First-principles data

We ran PBEsol+DMFT at 600 K with a fixed double counting on La12Ni6Zn in Im-3 and found that its percentage of magnetic-ion-derived states at the poorer edge of the DMFT gap Eg, reported as 0 if Eg is zero or set by a wide band is 0.00 % and its electronic heat capacity coefficient by DMFT is 48.4 mJ/(mol K²).
We ran r2SCAN+rVV10 on FeRuS2 in P-4m2 and found that its E_hull is 190 meV/atom, its cohesive energy (E_coh) is 4.81 eV per atom, its D(EF) is 0.08 per eV per atom, its γ_bare is 0.76 mJ/(mol K²) and its density ρ is 5.25 g/cm3.
We ran r2SCAN+U+rVV10 on RbFe2Cl8 in C2/m and found that its E_hull is 98 meV/atom, its D(EF) is 0.11 per eV per atom, its γ_bare is 2.9 mJ/(mol K²) and its density ρ is 2.51 g/cm3.
When Co2Pd9Au in P4/mmm is calculated with DFT (r2SCAN), the E_hull is 19 meV/atom, the cohesive energy (E_coh) is 4.17 eV per atom, the D(EF) is 0.92 per eV per atom, the γ_bare is 26.2 mJ/(mol K²), the density ρ is 11.98 g/cm3 and the SOC-corrected formation energy is -0.019 eV per atom.
We ran DFT (r2SCAN) on YIrP in P213 and found that its E_hull is 0.0 meV/atom, its cohesive energy (E_coh) is 6.24 eV per atom, its D(EF) is 0.18 per eV per atom, its γ_bare is 1.26 mJ/(mol K²), its density ρ is 9.05 g/cm3 and its SOC-corrected formation energy is -1.346 eV per atom.
When CaMnRhAs2 in F222 is calculated with PBEsol+DMFT, the electronic specific heat coefficient Cel/T is 11.795 mJ/(mol K²).
We ran DFT (r2SCAN) on LaMnZn11 in C2/m and found that its E_hull is 45 meV/atom, its cohesive energy (E_coh) is 2.00 eV per atom, its D(EF) is 0.24 per eV per atom, its γ_bare is 7.3 mJ/(mol K²) and its density ρ is 7.34 g/cm3.
When ZrRhZn4 in F-43m is calculated with DFT (r2SCAN), the E_hull is 62 meV/atom, the cohesive energy (E_coh) is 3.21 eV per atom, the D(EF) is 1.00 per eV per atom, the γ_bare is 14.22 mJ/(mol K²) and the density ρ is 8.61 g/cm3.
When Co3Pt2 in P-3m1 (+1.5% biaxial strain parallel to (0001), zero out-of-plane strain) is calculated with PBEsol+DMFT, the electronic specific heat coefficient Cel/T is 99.05 mJ/(mol K²).
We ran DFT (r2SCAN) on Sc15C19 in P4/mnc and found that its E_hull is 0.0 meV/atom, its cohesive energy (E_coh) is 6.59 eV per atom, its D(EF) is 0.27 per eV per atom, its γ_bare is 21.8 mJ/(mol K²) and its density ρ is 3.61 g/cm3.
When La6C2O3N in C2/m is calculated with DFT (r2SCAN), the E_hull is 29 meV/atom, the cohesive energy (E_coh) is 6.24 eV per atom, the D(EF) is 0.18 per eV per atom, the γ_bare is 4.9 mJ/(mol K²) and the density ρ is 6.80 g/cm3.
When YRuPO in P4/nmm (under biaxial strain of -0.5% in the (001) plane) is calculated with PBEsol+DMFT, the electronic specific heat coefficient Cel/T is 3.680 mJ/(mol K²).